La2Pt2Zn [P4/mbm] was studied in r2SCAN meta-GGA, where its E above hull equals 85 meV/atom, its E_coh equals 5.15 eV per atom, its total DOS at the Fermi energy equals 0.66 per eV per atom, its γ_band equals 7.75 mJ/(mol K²), its density equals 10.22 g/cm³ and its SOC-corrected formation energy equals -0.972 eV per atom.